{"compound": "rhombohedral MgCsH₃", "space_group": "#166", "system": "(01-12) surface plane, terminated by a half-occupied layer of H over Cs", "method": "DFT (r2SCAN)", "occupied surface-state level above the bulk VBM [eV]": 0.11, "half the trace of the surface stress tensor (tensile positive) [N/m]": 0.1}
{"compound": "tetragonal V₂YLaO₈", "space_group": "#119", "system": "(100) surface plane, terminated by 2 O over LaYV₂O₄", "method": "DFT (r2SCAN)", "occupied surface-state level above the bulk VBM [eV]": 0.40, "half the trace of the surface stress tensor (tensile positive) [N/m]": 1.2}
{"compound": "trigonal Ba₃O₂S", "space_group": "#164", "system": "(10-11) surface plane, terminated by a half-occupied layer of S over Ba", "method": "DFT (r2SCAN)", "occupied surface-state level above the bulk VBM [eV]": 0.27, "half the trace of the surface stress tensor (tensile positive) [N/m]": 1.0}
{"compound": "orthorhombic NdPS", "space_group": "#62", "system": "(101) surface plane, terminated by Nd over Nd and S", "method": "DFT (r2SCAN)", "remark": "4f levels left out", "occupied surface-state level above the bulk VBM [eV]": 0.12, "half the trace of the surface stress tensor (tensile positive) [N/m]": 0.8}
{"compound": "Na2ThF6", "space_group": "P321", "system": "(01-11) surface, ending in half a plane of F over F and F", "method": "DFT (r2SCAN)", "occupied surface-state level above the bulk VBM [eV]": 0.64, "half the trace of the surface stress tensor (tensile positive) [N/m]": 0.1}